Cd4Se2TeS (space group Pm) by Stillinger-Weber (force field) => unit-cell volume (8 atoms) 227.3 Å³
Li2Zn2AsP (space group P-4m2) by PET-OMAD-S (machine-learned potential) => unit-cell volume 96.29 Å³, number of formula units Z 1, volume per atom 16.05 Å³
cubic barium metaplumbate by PET-OMat-S (machine-learned potential) => unit-cell volume 82.42 Å³, number of formula units Z 1
Cd3Zn2SeS4 (space group Cm) by GGA-PBEsol => unit-cell volume 462.3 Å³, number of atoms in the cell 20, volume per atom 23.12 Å³
Hg2RhSeF5 (space group Cm) by r2SCAN+D4 => unit-cell volume 303.7 Å³, number of formula units Z 2, volume per atom 16.87 Å³
RhPdNi2Ge2 (space group P4mm) by MACE-MPA-0 (machine-learned potential) => unit-cell volume 81.58 Å³, number of formula units Z 1, volume per atom 13.60 Å³
Sr2CoMnO5 (space group Ima2) by r2SCAN+U => unit-cell volume (Z = 4) 477.0 Å³
SrCa4Si2 (space group Pbam) by r²SCAN => unit-cell volume (14 atoms) 446.2 Å³
Fe4CoPd15 (space group P4/mmm) by r²SCAN => unit-cell volume 287.2 Å³, number of atoms in the cell 20
HgCuO (space group Cmme) by GGA-PBEsol => unit-cell volume 210.6 Å³, number of formula units Z 4
Ru (space group Fm-3m) by optB88-vdW => unit-cell volume 55.62 Å³, number of atoms in the cell 4
LaCu2Ga3 (space group P6/mmm) by optB88-vdW => unit-cell volume (Z = 1) 106.5 Å³
Au3AgIn (space group P3m1) by MACE-MPA-0 (machine-learned potential) => unit-cell volume (Z = 1) 106.5 Å³
CuAu-ordered GaInSb2 (space group P-4m2) by GGA-PBE => unit-cell volume 132.2 Å³, number of atoms in the cell 4
W3MoO12 (space group P4) by GGA-PBE => unit-cell volume 227.4 Å³, number of atoms in the cell 16
LuAuH2F2 (space group R3m) by SevenNet-0+D3(BJ) (machine-learned potential) (remark: doubtful: it relaxed to a cell whose proportions differ from the given one's by over 8%) => unit-cell volume (hexagonal axes, Z = 3) 285.2 Å³, volume per atom 15.84 Å³
MgCdSn2O6 (space group R3) by GGA-PBEsol => unit-cell volume (hexagonal axes, 30 atoms) 364.0 Å³
Y4AsS3 (space group R-3m) by r²SCAN => unit-cell volume (hexagonal axes) 528.0 Å³, number of atoms in the cell 24
PtNiCu4Ga4 (space group P4mm) by SevenNet-0 (machine-learned potential) => unit-cell volume 136.4 Å³, number of formula units Z 1
K2Ge2H4ICl (space group Pm) by GGA-PBEsol => unit-cell volume (Z = 1) 226.0 Å³
NaCl-type yttrium monotelluride by HSE => unit-cell volume 231.2 Å³, number of formula units Z 4, volume per atom 28.90 Å³
Au2BeAl (space group P21) by GGA-PBE => unit-cell volume (Z = 2) 120.6 Å³
6H-Ba3InRu2O9 by r²SCAN => unit-cell volume 423.3 Å³, number of formula units Z 2, volume per atom 14.11 Å³
CsRb2FeO3 (space group C2/m) by PBE+U => unit-cell volume 627.8 Å³, number of atoms in the cell 28, volume per atom 22.42 Å³